First-principles data

1. non-crystalline Ti0.64Hf0.14Nb0.13Si0.09O2.065: r2SCAN with HSE06's shift (remark: a learned potential made the glass) calculated optical band gap Eg from the Tauc plot 4.150 eV, index of refraction (n) for 633 nm light 2.252
2. CrB-type NbB: r²SCAN lightness (L*) 77, a* 2, CIELAB b* 8, CIELAB chroma 8